Simulation summary

We ran r2SCAN+D3(BJ) on a 2D form of HfSn2Se6 (P-31m) (1 ML) and found that its cleavage energy is 0.29 J/m^2.

When Ti3Pd4Al (Pmma) is calculated with r2SCAN, the magnetic moment per atom is 0.00 Bohr magnetons per atom.